Simulation summary

[DFT (PBEsol)] HfZr2Ga3Al6 in Fmmm: longitudinal speed of sound in a polycrystal = 6.201 km/s, transverse speed of sound in a polycrystal = 3.834 km/s, elastic Debye temperature = 488.8 K
[r2SCAN meta-GGA] Gd(SO4)Cl in P2_1/c, at 300 K: frequency below which heat is carried (50%) = 50 cm-1, frequency below which heat is carried (90%) = 190 cm-1
[DFT (PBEsol)] Ga4PAsBiSb in Pm: formation energy = -0.12 eV/atom
[r2SCAN+D3(BJ)] BeHgZn2S4 in I-42m: lowest optical phonon at the zone centre (negative if imaginary) = 60.57 cm⁻¹, mean electronic relative permittivity = 6.051, long-wavelength refractive index (mean over directions) = 2.460, birefringence (extraordinary less ordinary index) = -0.102
[r2SCAN meta-GGA] Ca5YZn6 in Cmmm: root mean square Fermi speed = 0.59 ×10⁶ m/s, coupling weighted logarithmic mean phonon energy = 11 meV, coupling weighted root mean square phonon energy = 14 meV, lambda times mean square phonon energy = 82 meV², phonon energy below which half of lambda lies = 10 meV, highest phonon energy = 24 meV
[r2SCAN meta-GGA] LiMnSc4S8 in Cm: energy above hull = 81 meV/atom, cohesive energy = 5.02 eV/atom, density = 2.78 g/cm³
[r2SCAN meta-GGA] Cs2CdP2O7 in Pnma (remark: without LO-TO splitting): highest zone-center phonon = 1196 cm-1
[HSE06 hybrid DFT] CsAuUS3 in Cmcm: calculated band gap = 2.31 eV
[r2SCAN+rVV10] K3Ta2AsSe11 in Cc: electron mass (at 7° from [10−1]) = 0.56 m_e, electron mass (at 16° from [101]) = 2.5 m_e, electron mass (along b) = 5.8 m_e
[r2SCAN, at 300 K with vibrations] CrFeSi2 in P2_1: volume at 300 K with vibrations by r2SCAN = 11.75 Å³ per atom
[r2SCAN meta-GGA] CsHgTl in C2/m: magnetic moment = 0.00 μB/atom
[r2SCAN with HSE06 band edges] Cu2CdGeTeS3 in Cm, Te vacancy, in the growth that favours it most (remark: further charges may be stable): formation energy with Fermi level in mid gap = 1.35 eV